Simulation summary

Calculations on Ca₃F₂Sn (Cmcm) (at 0.5 GPa) with N12-SX yield a theoretical VBM–CBM gap of 1.35 eV. Calculations on PdSe2 on MoSe2 with HSE06 with r2SCAN's spin-orbit shift yield a theoretical band gap E_g of MoSe₂ of 1.795 eV and a theoretical band gap E_g of PdSe₂ of 2.252 eV. Calculations on a dilute substitutional O impurity at the B site in orthorhombic BCr₂ with r2SCAN yield a dissolution enthalpy under solute-saturated conditions of 3.92 eV and a ΔV on adding the solute of 11.8 Å³ per solute atom. With r2SCAN, we obtain for Au₄In₃Y (R3̄m) a bare plasma frequency ω_pl of 5.65 eV, a Fermi-surface rms average of v_F of 8.08 ×10⁵ m/s, an electrical resistivity times electron MFP of 13.4 ×10⁻¹⁶ Ω m², a minimum unscreened plasma frequency of 5.01 eV, an ω_p,max of 5.94 eV and a best-axis ρλ of 12.5 ×10⁻¹⁶ Ω m². With r2SCAN, we obtain for O₈SnW₂ (P2/c) a vibrational contribution to the free energy at 50 K of 76 meV atom⁻¹, a vibrational contribution to the free energy at 100 K of 75 meV atom⁻¹, a vibrational contribution to the free energy at 200 K of 67 meV atom⁻¹, a vibrational contribution to the free energy at 298 K of 51 meV atom⁻¹, a vibrational contribution to the free energy at 600 K of -29 meV atom⁻¹ and a vibrational contribution to the free energy at 1000 K of -190 meV atom⁻¹. With HSE06 with spin–orbit coupling, we obtain for electrons in C₁₂H₁₆Br₂N₂Na₂O₇S₂ (C2) (remark: The electrons are so heavy that they may hop rather than move in bands, which the calculation assumes) a S (600 K, doping 1e+18 cm⁻³) of -784 μV/K, a S (600 K, doping 1e+19 cm⁻³) of -586 μV/K, a S (600 K, doping 1e+20 cm⁻³) of -386 μV/K and a S (600 K, doping 1e+21 cm⁻³) of -180 μV/K. Calculations on NiRuSe₄ (P2₁/c) (at 600 K) with r2SCAN yield a median mean free path Λ of thermal energy carriers of 16 nm, a v_median of heat-carrying phonons of 2.6 km s⁻¹ and a thermal-conductivity-weighted median phonon lifetime of 6.6 ps. With PBEsol, we obtain for the Al₂CaRh₂(100) surface (P4/nmm) (6.4 Å film) a work function φ of 4.07 eV. With r2SCAN+rVV10, we obtain for As₃GeLa₆S₂ (C2/m) a bulk modulus K of 72 GPa. Calculations on Hf2NiGe2 (C2/m) with r2SCAN yield an abs. cross section per particle volume (small sphere in water, 400–700 nm) of 13 μm²/μm³ and an abs. cross section per particle volume (small sphere in water, 700–1350 nm) of 5.1 μm²/μm³. With r2SCAN shifted to the HSE06 gap, we obtain for CoRuSnTa (F4̄3m) a RI (long-wavelength limit) of 4.47, an ε_∞ of 20.0, a n(589 nm) of 5.82, a photon energy hν at the 1 per micron onset of direct absorption of 1.80 eV, a theoretical onset–gap separation (E_onset − E_gap) of 0.93 eV and a photon energy hν at the 10 per micron onset of direct absorption of 1.91 eV. Calculations on CSe₃V₃ (P2₁/m) with r2SCAN yield a PDOS(E_F) of vanadium 3d orbitals per eV per atom of V of 0.57, a PDOS(E_F) of carbon 2p orbitals per eV per atom of C of 0.018 and a PDOS(E_F) of selenium 4p orbitals per eV per atom of Se of 0.069.